Computed values

formula  space group  theory  remark  result
Nb2SiO7  C2  r2SCAN+rVV10  -  volume of the unit cell (Z = 16) 1944 Å³; volume per atom 12.15 Å³
BaMgRh2N2  P4/mmm  WC  -  volume of the unit cell 107.1 Å³; number of formula units Z 1
InGa5NPAs4  Pmm2  LDA  -  volume of the unit cell 244.8 Å³; number of atoms in the cell 12; volume per atom 20.40 Å³
Hf3Mo3C2N4  P3m1  PET-MAD-S 1.6 (machine-learned potential)  -  volume of the unit cell 134.9 Å³; number of atoms in the cell 12
LiNbSeO6  R3  PBEsol  -  volume of the unit cell (hexagonal axes, Z = 3) 281.6 Å³; volume per atom 10.43 Å³
TiRhCu  Cmcm  SevenNet-0 (machine-learned potential)  doubtful: it relaxed to a cell whose proportions differ from the given one's by over 8%  volume of the unit cell 167.8 Å³; number of atoms in the cell 12
Pb2Cd2SeTe3  Pmmm  MACE-MPA-0 (machine-learned potential)  -  volume of the unit cell (8 atoms) 247.7 Å³
wurtzite aluminum antimonide  -  LDA  -  volume of the unit cell 113.5 Å³; number of formula units Z 2
AuAg2Sn  Fm-3m  PET-MAD-S 1.6 (machine-learned potential)  -  volume of the unit cell (16 atoms) 307.3 Å³; volume per atom 19.20 Å³
GeSi2  Imm2  PW91  -  volume of the unit cell (12 atoms) 257.9 Å³; volume per atom 21.49 Å³
V2PdN  P6_3/mmc  r²SCAN  -  volume of the unit cell 92.24 Å³; number of formula units Z 2; volume per atom 11.53 Å³
CsCl-type cesium auride  Pm-3m  RPBE  -  volume of the unit cell (2 atoms) 98.44 Å³
K7AgCa8Bi8Cl48  P-3  HSEsol  -  volume of the unit cell 2238 Å³; number of atoms in the cell 72; volume per atom 31.08 Å³
TiSn4S4Se6  P3m1  rev-vdW-DF2  -  volume of the unit cell 362.8 Å³; number of formula units Z 1
Cs2K3PuO6  C2/m  r²SCAN  -  volume of the unit cell 500.6 Å³; number of atoms in the cell 24
HfNiAgAl  F-43m  r²SCAN  -  volume of the unit cell (Z = 4) 248.9 Å³